DFT results

1. AgCuBi [I4/mmm, no. 139], [100] axis strained uniaxially by -2.4%: LDA volume 19.0 Å³ per atom
2. Pt2CuZn6 [C2/m, no. 12]: r2SCAN permittivity at 633 nm (ε1) -11, permittivity at 633 nm (ε2) 18
3. BaMg12Au6 [R-3m, no. 166]: r2SCAN states at the Fermi level per eV per atom of its element (Ba 5d) 1.17, states at the Fermi level per eV per atom of its element (Au 5d) 0.033
4. Co3InC [Pm-3m, no. 221]: r2SCAN bulk modulus 207 GPa
5. ScSiSe3 [R-3, no. 148]: r2SCAN+rVV10 distance to the next valence band 0.32 eV
6. BaPdAg2Ga4 [R-3m, no. 166]: r2SCAN formation energy -0.30 eV per atom
7. amorphous Zr63Al22Cu15: r2SCAN (remark: a learned potential made the glass; this method failed its lab check) total thermal conductivity (600 K) 9.05 W/(m K)
8. Gd5V2O12 [C2, no. 5], temperature: 600 K: r2SCAN+U frequency below which heat is carried (50%) 57 cm-1, frequency below which heat is carried (90%) 150 cm-1
9. ordered Ba0.375Sr0.625Sn2 [Pm, no. 6]: r2SCAN (remark: doubtful: it includes the strain energy of another functional's geometry) formation energy -0.54 eV per atom
10. Ba2Lu2O5 [Ima2, no. 46]: r2SCAN largest shear thickness coupling k2 2.5 %, largest clamped film e31f 0.89 C/m², largest harvesting figure 4.4 GPa
11. KOsH2Cl8 [P-1, no. 2]: r2SCAN+rVV10 shifted to the HSE06 gap refractive index at long wavelengths 2.01, electronic permittivity 4.05, refractive index at 589 nm 2.26, birefringence at long wavelengths 0.115, birefringence at 589 nm 0.220, onset of direct absorption at 1 per μm 2.35 eV
12. ordered Cd0.2Zn0.8S0.6Te0.4 [Imm2, no. 44], (010) surface, d_slab = 6.1 Å: PBEsol calculated band gap 0.87 eV
13. Y4Ir7Ge6 [Im-3m, no. 229]: r2SCAN colour CIELAB (L*) 77, colour CIELAB (a*) -5, colour CIELAB (b*) 1, colour CIELAB (C*) 5
14. Ag3ReI2Br6 [C2/m, no. 12]: HSE06 calculated gap of one spin 1.69 eV
15. Rb2CeCl6 [P-3m1, no. 164]: r2SCAN+rVV10 shifted to the HSE06 gap refractive index at long wavelengths 1.79, electronic permittivity 3.22, refractive index at 589 nm 1.86, birefringence at long wavelengths 0.042, birefringence at 589 nm 0.052, Abbe number 14
16. NaAgSrI4 [Imma, no. 74]: r2SCAN+rVV10 field gradient Vzz (Na) 0.23 ×10²¹ V/m², field gradient's asymmetry (Na) 0.43, quadrupole coupling size (Na) 0.590 MHz, highest NQR line (Na) 0.304 MHz, field gradient Vzz (Ag) -4.02 ×10²¹ V/m², field gradient's asymmetry (Ag) 0.44
17. CaVO2(PO4) [P21/c]: r2SCAN energy above hull 0.0 meV/atom, cohesive energy 5.82 eV/atom, density 3.41 g/cm³
18. Mn3In2Br8 [C2/m, no. 12]: r2SCAN+U+rVV10 net magnetic moment 0.00 μB per atom
19. La3YMg [C2/m, no. 12]: r2SCAN field gradient Vzz (Y) 2.01 ×10²¹ V/m², field gradient's asymmetry (Y) 0.52, field gradient Vzz (Mg) 0.32 ×10²¹ V/m², field gradient's asymmetry (Mg) 0.98, quadrupole coupling size (Mg) 1.53 MHz, highest NQR line (Mg) 0.406 MHz
20. orthorhombic BeSiN2 [Pna21, no. 33], (001) in-plane biaxial strain of -1.6%: HSE06 calculated band gap 6.36 eV
21. CsMg2Zn2P3 [P-4m2, no. 115]: HSE06 calculated band gap 1.82 eV
22. CaPd3Al5 [Cmcm, no. 63]: r2SCAN nearest neighbours (Pd–Al) 2.46 Å, nearest neighbours (Ca–Pd) 3.34 Å
23. NdScGe [I4/mmm, no. 139]: HSE06 calculated band gap 0.00 eV
24. Ca3SiN3H [C2/c]: r2SCAN shifted to the HSE06 gap refractive index at long wavelengths 2.12, electronic permittivity 4.50, refractive index at 589 nm 2.20, birefringence at long wavelengths 0.053, birefringence at 589 nm 0.063, Abbe number 18
25. Sr7Mn4O15 [P21/c, no. 14], temperature: 300 K: r2SCAN+U cubic forces at classical thermal displacements percent of harmonic 14, four phonon percent of heat carrying phonons scattering 13, tunnelling percent of conductivity 34
26. SiO2 [C2, no. 5], +1.5% strain along the [100] axis, no transverse cell relaxation: r2SCAN energy relative to the unstrained cell 1.151 meV/atom, uniaxial stress, positive in tension 1.470 GPa
27. wurtzite GaN [P63mc, no. 186], P-Be pair (P(N)–Be(Ga)): r2SCAN (remark: Be_Ga–P_N can rearrange into a lower defect) metastable transition level above valence band (+4/+3) -0.36 eV, metastable transition level above valence band (+3/+2) -0.35 eV, metastable transition level above valence band (+2/+1) -0.20 eV
28. K3AsSe3 [P213, no. 198]: r2SCAN+rVV10 vibrational free energy (50 K) 21 meV/atom, vibrational free energy (100 K) 14 meV/atom, vibrational free energy (200 K) -14 meV/atom, vibrational free energy (298 K) -53 meV/atom, vibrational free energy (600 K) -218 meV/atom, vibrational free energy (1000 K) -496 meV/atom
29. Ti5WRu6 [Immm, no. 71]: r2SCAN permittivity at 633 nm (ε1) 24, permittivity at 633 nm (ε2) 33
30. YSc3Ru2 [P4/mmm, no. 123]: r2SCAN permittivity at 633 nm (ε1) 0.37, permittivity at 633 nm (ε2) 13
31. Li2NiMn2O6 [Cmce, no. 64]: r2SCAN+U electron density of states mass 12 m_e, effective density of conduction states at 300 K 1e+21 per cm³, distance to the next conduction band of its spin 0.23 eV, hole mass 5.4 m_e, hole density of states mass 7.2 m_e, effective density of valence states at 300 K 4.8e+20 per cm³
32. Y6NiRh [Pmc21]: r2SCAN states at the Fermi level per eV per atom of its element (Y 4d) 0.96, states at the Fermi level per eV per atom of its element (Ni 3d) 0.31, states at the Fermi level per eV per atom of its element (Rh 4d) 0.23